First-principles data

PbI2 on MoO3 | r²SCAN+rVV10 (remark: unreliable, as it has next to no gap) | interfacial binding energy (Eb) 6.94 meV/Å^2 | van der Waals gap 3.18 Å